First-principles data

ordered CuInSe1.25S0.75 (space group Imm2); WC (remark: doubtful: it includes the strain energy of another functional's geometry); energy of mixing from CuInS2 and CuInSe2 in the P-4m2 structure 4.925 meV/atom